| Crystal | Theory | W_sep [J/m^2] | Shortest interatomic distance across the interface [Å] | Dipole potential step across the interface [eV] |
|---|---|---|---|---|
| Pnnm FeP₂(101)/F4̄3m CdS(100) | r²SCAN+rVV10 | 1.62 | 2.10 | -1.34 |